SiTa in No. 119 was studied in DFT (r2SCAN), where its unit-cell volume equals 66.85 Å³ and its number of atoms in the cell equals 4.
Sr<sub>2</sub>SbNbO<sub>6</sub> in No. 25 was studied in TPSS, where its conventional cell volume (Z = 1) equals 164.3 Å³.
MgO in Pm-3n was studied in rigid-ion Morse (force field), where its unit cell volume (12 atoms) equals 180.1 Å³.
LaNiPb in I41md was studied in DFT (r2SCAN), where its unit-cell volume equals 301.4 Å³ and its number of atoms in the cell equals 12.
CoTa<sub>2</sub>S<sub>6</sub> in No. 12 was studied in r²SCAN+rVV10, where its volume of the unit cell (Z = 2) equals 343.6 Å³.
Sr2HfZrO6 in I4/m was studied in DFT (PBE), where its unit-cell volume (20 atoms) equals 281.1 Å³ and its volume per atom equals 14.05 Å³.
Al4Se5S in Cm was studied in PET-OMat-S+D3(BJ) (machine-learned potential), where its conventional cell volume equals 441.4 Å³, its number of formula units Z equals 2 and its volume per atom equals 22.07 Å³.
Within SevenNet-l3i5 (machine-learned potential), SrCo<sub>2</sub>Sn<sub>2</sub> in No. 139 is found to have a cell volume of 218.6 Å³, a number of atoms in the cell of 10 and a volume per atom of 21.86 Å³.